Calculated properties

rock salt PbTe (#225) by PBEsol => unit cell volume 265.7 Å³, number of atoms in the cell 8, volume per atom 33.21 Å³
rhombohedral K1 Te2 Zr1 (#160) by r²SCAN => unit cell volume (hexagonal axes) 379.8 Å³, number of atoms in the cell 12
monoclinic Pt1 Si4 Ta2 W1 (#6) by PBE => unit cell volume (8 atoms) 121.7 Å³
monoclinic C4H7BrINTe2 (#9) by r²SCAN => unit cell volume (Z = 4) 1071 Å³
Na2PdF4 (P21/c) by r²SCAN+rVV10 => unit cell volume 186.5 Å³, number of atoms in the cell 14
tetragonal Al3 Co2 Nb1 (#123) by SCAN => unit cell volume (6 atoms) 77.33 Å³
tetragonal Si1 W2 (#140) by r²SCAN => unit cell volume 172.9 Å³, number of atoms in the cell 12, volume per atom 14.41 Å³
trigonal Hf1 Mo8 Ti2 Zr1 (#156) by PBE => unit cell volume (12 atoms) 211.6 Å³, volume per atom 17.63 Å³
monoclinic Ge3 Ta4 (#12) by LDA => unit cell volume 238.2 Å³, number of formula units Z 2
tetragonal Nb3 Ta2 Ti1 (#123) by PBEsol => unit cell volume 104.2 Å³, number of formula units Z 1
NaSrCaInBr6 (R3) by PBEsol => unit cell volume (hexagonal axes, Z = 3) 1017 Å³
monoclinic Al2 Ga1 In1 Te6 (#4) by HSE06 => unit cell volume 755.2 Å³, number of formula units Z 2, volume per atom 37.76 Å³
triclinic Sr2P2S6·10H2O (#2) by r²SCAN+rVV10 => unit cell volume (Z = 2) 921.6 Å³
rhombohedral Bi1 Br6 In1 Rb2 (#146) by PBEsol => unit cell volume (hexagonal axes, Z = 3) 1165 Å³
C-type Lu2Si2O7 by r²SCAN => unit cell volume 275.8 Å³, number of atoms in the cell 22
orthorhombic Cu2 S3 Si1 (#44) by MACE-MPA-0 (machine-learned potential) => unit cell volume 213.1 Å³, number of atoms in the cell 12, volume per atom 17.76 Å³
orthorhombic O14 P5 Sb1 (#62) by r²SCAN => unit cell volume (80 atoms) 1026 Å³
rhombohedral Hg1 S1 (#160) by Stillinger-Weber (force field) => unit cell volume (hexagonal axes) 452.3 Å³, number of atoms in the cell 18
cubic In1 Ti3 (#223) by PBEsol => unit cell volume (Z = 2) 138.9 Å³
tetragonal As2 In3 P1 (#119) by PET-OMAD-S (machine-learned potential) => unit cell volume 327.2 Å³, number of atoms in the cell 12
CsSr4 (R-3m) by rev-vdW-DF2 => unit cell volume (hexagonal axes) 903.3 Å³, number of atoms in the cell 15
GdSb (I4/mmm) by r²SCAN => unit cell volume 123.0 Å³, number of formula units Z 2
hexagonal Ag1 C2 Cu1 V4 (#187) by PET-MAD-S 1.6 (machine-learned potential) => unit cell volume 94.54 Å³, number of atoms in the cell 8
orthorhombic Al1 Ga3 N2 Sb2 (#35) by LDA => unit cell volume 287.1 Å³, number of formula units Z 2, volume per atom 17.95 Å³